Task: give the experimental result for I (mean over range, 275 to 320 K).
Answer: heat capacity 3.3 k_B per atom